- WFe3 (space group Cmcm): DFT-r2SCAN formation energy per atom 0.1 eV/atom
- CoPSe (space group P213): DFT-PBEsol formation energy per atom -0.5 eV/atom
- GeIrLi (space group P4/nmm, #129): DFT-r2SCAN formation energy per atom -0.5 eV/atom
- Ca5Co3O16Si4 (space group P-1, #2): r2SCAN+U formation energy per atom -2.9 eV/atom
- In6MoO12 (space group R-3, #148): MS1 formation energy per atom -1.7 eV/atom
- NbPdTi2 (space group P4/mmm, #123): DFT-r2SCAN formation energy per atom -0.3 eV/atom
- ZrPdSi (space group P-62m): PET-OMat-S (machine-learned potential) formation energy per atom -1.0 eV/atom
- Cu5MgPd6 (space group Cmmm, #65): DFT-r2SCAN formation energy per atom -0.3 eV/atom
- Ga6Se (space group P-3m1, #164): DFT-r2SCAN formation energy per atom -0.1 eV/atom
- TiNb2In (space group P4/mmm): DFT-r2SCAN formation energy per atom -0.1 eV/atom
- AgAlPbS4 (space group C2, #5): rSCAN (remark: doubtful: it includes the strain energy of another functional's geometry) formation energy per atom -0.5 eV/atom
- BaGa4 (space group I4/mmm): r2SCAN+D3(BJ) formation energy per atom -0.5 eV/atom